Calculations on Ga₃IrRu₂Zr₃ in P6̄2m with DFT-r2SCAN yield a DOS at EF of 0.62 per eV per atom.

With DFT-r2SCAN, we obtain for FeGe₄Ni₃Y₂ in P4̄m2 a DOS at EF of 0.40 per eV per atom.